DFT results

compound & symmetry & method & (ρλ)_max (worst transport axis) [×10⁻¹⁶ Ω m²] \\
\hline
V2FePt9 & P4/mmm & r2SCAN & 38.1 \\
Ga$_2$Zn$_2$YLa & P$\bar{3}$m1 & r2SCAN & 34.0 \\
tetragonal intermetallic Mg$_6$In$_2$Sn & #136 & r2SCAN & 12.9 \\
Pd2AuGa2 & P4/mbm & r2SCAN & 15.3 \\
tetragonal intermetallic NiCuZn$_2$ & #123 & r2SCAN & 9.35 \\
RhAgZn4 & C2/m & r2SCAN & 12.7 \\
monoclinic platinum gallium silicide (Pt$_3$GaSi$_2$) & #11 & r2SCAN & 27.8 \\
trigonal strontium copper aluminum silicide (Sr$_2$Cu$_4$AlSi) & #164 & r2SCAN & 50.4 \\
tetragonal calcium platinum aluminum germanide (Ca$_2$Pt$_3$Al$_4$Ge) & #115 & r2SCAN & 36.5 \\
hexagonal intermetallic BaPt$_5$ & #191 & r2SCAN & 17.2 \\
hexagonal Ni$_2$AsSe$_2$ & #194 & r2SCAN+rVV10 & 29.0 \\
orthorhombic intermetallic MgRuCuZn & #47 & r2SCAN & 26.1 \\